Computed values

Mg4Mn5Te3O18 (C2/c) by r2SCAN+U → size of the spin moment per manganese atom with spin-orbit interaction included 4.09 Bohr magnetons
Ba4AsOTe (#63) by r2SCAN+rVV10 → As-site Vzz -4.79 ×10²¹ V/m², As-site field-gradient asymmetry parameter 0.93, magnitude of CQ(As) 36.0 MHz, highest As NQR frequency 20.5 MHz, O-site Vzz 3.39 ×10²¹ V/m², O-site field-gradient asymmetry parameter 0.09
Zn3As2O6 (Pbam) by r2SCAN → shortest As–O bond length 1.77 Å, shortest Zn–O bond length 1.93 Å
Mg4P6N12Te (#217) by r2SCAN → N-site Vzz 5.81 ×10²¹ V/m², N-site field-gradient asymmetry parameter 0.60, magnitude of CQ(N) 2.87 MHz, highest N NQR frequency 2.58 MHz, Te-site Vzz 0.00 ×10²¹ V/m²